{"compound": "tetragonal Mg₂CoAuN", "space_group": "P4/mmm", "method": "r2SCAN meta-GGA", "first-neighbor distance r(Co–N) [Å]": 1.83, "first-neighbor distance r(Mg–N) [Å]": 2.16, "first-neighbor distance r(Mg–Au) [Å]": 2.83}